Calculations on Fe₂WCSn (P4/mmm) with LDA (remark: doubtful) yield a unit cell volume (Z = 1) of 60.91 Å³. With PBE, we obtain for Er₆Co₂In (Immm) a cell volume (Z = 4) of 878.4 Å³. With r²SCAN, we obtain for Mo₃CAs (Cmcm) a unit cell volume (Z = 4) of 272.8 Å³. Calculations on Pb2O(SO4) (C2/m) with r²SCAN yield a volume of the unit cell (Z = 4) of 503.4 Å³ and a volume per atom of 15.73 Å³.